Compound, Symmetry, Method, Largest principal refractive index in the long-wavelength limit, E0 (Wemple-DiDomenico model) [eV]
AgIn5Te8, P-42m, "r2SCAN+rVV10 with the gap of HSE06, with independent particles", 3.05, 3.5